Computed values

According to r²SCAN+U, alpha-Fe2O3 (space group R-3c) has an E(lowest non-altermagnetic order) − E(lowest altermagnetic order) of 82.9 meV per magnetic atom.
According to r²SCAN+U, tetragonal KCoO2 (space group I-42d) has an E(lowest non-altermagnetic order) − E(lowest altermagnetic order) of 62.0 meV per magnetic atom.